| formula | symmetry | theory | remark | ratio of the lattice thermal conductivity in HSE06 at 300 K in the best direction to that in the worst | lattice thermal conductivity in HSE06 at 300 K in the worst direction [W/(m K)] | mean lattice thermal conductivity at 300 K by the Boltzmann equation in HSE06 [W/(m K)] |
|---|---|---|---|---|---|---|
| Ca2LaRuO6 | Pc | Boltzmann equation in the hybrid HSE06 | without scattering by spins | 1.07 | 2.00 | 2.09 |